| formula | functional | remark | result |
|---|---|---|---|
| P-3m1 PtTe2(0001) on C2/c LaNbO4(22-1) | r2SCAN+rVV10 | this method failed a lab check: work of separation | work of separation 0.522 J m⁻² |
| Ir(111) on NaCl(110) (rock salt structure) | r2SCAN+rVV10 | this method failed a lab check: a work of adhesion's change between two substrates | work of separation 0.63 J m⁻²; interfacial work of adhesion (bounded above by 2γ of the metal) 0.63 J m⁻²; contact angle 142 deg |
| trigonal Si$_{3}$N$_{4}$(10-10) on cubic InSb(110) | r2SCAN+rVV10 | - | work of separation 0.95 J m⁻²; shortest distance across the interface 2.12 angstrom; interface dipole barrier 0.38 eV |
| Immm K2PtS2(001) on R-3m BaTiF6(10-10) | r2SCAN+rVV10 | - | work of separation 0.490 J m⁻²; shortest distance across the interface 2.60 angstrom; interface dipole barrier -2.22 eV |
| Pb(001) bonded to W-terminated WC(0001) | r2SCAN+rVV10 | - | work of separation 2.19 J m⁻²; interfacial work of adhesion (bounded above by 2γ of the metal) 0.93 J m⁻²; contact angle 0 deg; interfacial distance 2.49 angstrom |
| Pm-3m TmAu(100) on F-43m AgI(110) | r2SCAN+rVV10 | this method failed a lab check: work of separation | work of separation 1.88 J m⁻² |
| B1 KF(100) on rhombohedral KDyS$_{2}$(10-14) | r2SCAN+rVV10 | - | work of separation 0.430 J m⁻²; shortest distance across the interface 2.25 angstrom; interface dipole barrier -2.44 eV |
| Pm-3m Rb3AuO(110) on P21/m HfSe3(001) | r2SCAN+rVV10 | - | work of separation 0.55 J m⁻²; shortest distance across the interface 3.42 angstrom |
| Pm-3m TmMg(100) on Fm-3m Ca(100) | r2SCAN+rVV10 | - | work of separation 1.40 J m⁻²; shortest distance across the interface 3.53 angstrom; CPD 0.287 eV |
| Ibam SiS2(010) on Cm InGa3N4(010) [wurtzite (11-20)] | r2SCAN+rVV10 | - | work of separation 0.459 J m⁻²; shortest distance across the interface 2.74 angstrom; interface dipole barrier -0.927 eV |
| I-42d AgInSe2(110) on Pnma PbCl2(101) | r2SCAN+rVV10 | - | work of separation 0.49 J m⁻²; shortest distance across the interface 2.57 angstrom; interface dipole barrier 0.53 eV |
| Na(110) on NaF(001) (rock salt structure) | r2SCAN+rVV10 | this method failed a lab check: a work of adhesion's change between two substrates | work of separation 0.17 J m⁻²; interfacial work of adhesion (bounded above by 2γ of the metal) 0.17 J m⁻²; contact angle 111 deg |